Calculations on Zr<sub>2</sub>NiSi in Amm2 with r²SCAN yield a σ<sub>abs</sub>/V for a small spherical nanoparticle in water at λ = 400–700 nm of 18 μm²/μm³ and a σ<sub>abs</sub>/V for a small spherical nanoparticle in water at λ = 700–1350 nm of 4.8 μm²/μm³. Calculations on Ba3PdO4 in Pnma with r²SCAN+rVV10 yield a volume per atom of 17.8 Å³ per atom. Calculations on LaY2NO2 in P-3m1 with BEEF-vdW yield an electronic DOS in a window of about ±0.2 eV centered on the Fermi energy of 0.267 states/eV per atom. Calculations on Zn<sub>2</sub>Sn<sub>2</sub>Sb<sub>3</sub>As in C2 with r²SCAN+rVV10 yield a VBM-referenced center of mass of the occupied Sb 5s partial DOS of -9.53 eV, a 5p orbital population per Sb atom (occupied states) of 3.8, a VBM-referenced center of mass of the occupied Sb 5p partial DOS of -2.79 eV, a 4s orbital population per As atom (occupied states) of 1.7, a VBM-referenced center of mass of the occupied As 4s partial DOS of -11.34 eV and a 4p orbital population per As atom (occupied states) of 4.0.